Formula & Space group & Method & Remark & Bulk over shear modulus & Longitudinal sound speed [km/s] & Transverse sound speed [km/s] & Mean sound speed [km/s] & Debye temperature [K] & Minimum lattice thermal conductivity [W/(m K)] \\
\hline
AgSn$_2$TeSe$_3$ & R-3m, no. 166 & r²SCAN+rVV10 & metallic, and in good metals electrons carry most of the heat & 6.30 & 3.20 & 1.16 & 1.32 & 130 & 0.34 \\
Ti$_4$CrC$_5$ & R-3m, no. 166 & r²SCAN & metallic, and in good metals electrons carry most of the heat & 1.44 & 9.92 & 5.96 & 6.59 & 915 & 2.6 \\